- La4N2Se3 [C2/c], V(La) center, 8f site, fractional coordinates 0.16, 0.42, 0.57: DFT-HSE06 (2+/3+) defect level above the top of the valence band 1.17 eV, (2+/3+) defect level below the bottom of the conduction band 1.22 eV
- AuAgBa4O6 [Cmcm], N(O) center, 8e (0.15, 0, 0): r2SCAN with HSE06 band edges (+/2+) defect level above the top of the valence band 0.38 eV, (+/2+) defect level below the bottom of the conduction band 2.68 eV, (0/+) defect level below the bottom of the conduction band 2.52 eV, (-/0) defect level above the top of the valence band 1.47 eV, (-/0) defect level below the bottom of the conduction band 1.59 eV
- ordered Ga0.75Al0.25P [P-43m], Si(Al) center: r2SCAN with HSE06 band edges (remark: further charges may be stable) (0/+) defect level above the top of the valence band 2.25 eV, (0/+) defect level below the bottom of the conduction band 0.04 eV
- Sr2TbAlSe5 [Cmc21], Al on Tb's site: r2SCAN+rVV10 with HSE06 band edges (remark: 4f levels left out) (0/+) defect level above the top of the valence band 0.25 eV, (0/+) defect level below the bottom of the conduction band 2.21 eV
- a-Al–O (40 at.% Al and 60 at.% O), Cl(O) center, site-to-site average: DFT-r2SCAN (remark: the same calculation in HSE06 failed its lab check; a learned potential made the glass) (0/+) defect level above the top of the valence band 4.18 eV, (-/0) defect level above the top of the valence band 3.71 eV, (-/+) defect level above the top of the valence band 3.95 eV
- Ba2TiSi2O8 [P4bm], K on Ba's site: DD-RSH-CAM (remark: further charges may be stable) (-/0) defect level above the top of the valence band 2.26 eV, (-/0) defect level below the bottom of the conduction band 6.14 eV
- WZnO4 [P2/c], V(W) center: r2SCAN with HSE06 band edges (remark: further charges may be stable) (2-/-) defect level above the top of the valence band 2.30 eV, (2-/-) defect level below the bottom of the conduction band 2.09 eV
- ordered Zr0.75Ti0.25O2 [I-42m], Ti(i) center: r2SCAN with HSE06 band edges (remark: further charges may be stable) (4+/5+) defect level above the top of the valence band 0.93 eV, (4+/5+) defect level below the bottom of the conduction band 4.20 eV, (3+/4+) defect level above the top of the valence band 3.28 eV, (3+/4+) defect level below the bottom of the conduction band 1.85 eV, (2+/3+) defect level above the top of the valence band 3.35 eV, (2+/3+) defect level below the bottom of the conduction band 1.77 eV
- rutile (TiO2), Si(O) center: r2SCAN with HSE06 band edges (remark: further charges may be stable) (3+/4+) defect level above the top of the valence band 3.23 eV, (3+/4+) defect level below the bottom of the conduction band 0.16 eV
- SnBa5Te6 [C2/m], N(Te) center, Wyckoff position 4i (0.26, 0, 0.74): DFT-HSE06 (2+/3+) defect level above the top of the valence band 0.47 eV, (2+/3+) defect level below the bottom of the conduction band 1.83 eV, (+/2+) defect level above the top of the valence band 0.49 eV, (+/2+) defect level below the bottom of the conduction band 1.81 eV, (-/+) defect level above the top of the valence band 0.70 eV, (-/+) defect level below the bottom of the conduction band 1.60 eV
- kesterite SnZnCu2S4, vanadium atom occupying a Sn lattice site: r2SCAN with HSE06 band edges (0/+) defect level above the top of the valence band 0.45 eV, (0/+) defect level below the bottom of the conduction band 0.86 eV, (-/0) defect level above the top of the valence band 0.81 eV, (-/0) defect level below the bottom of the conduction band 0.50 eV
- GaInZnO4 [R3m], Y(Zn) center: DFT-HSE06 (remark: further charges may be stable) (0/+) defect level above the top of the valence band 3.00 eV, (0/+) defect level below the bottom of the conduction band 0.03 eV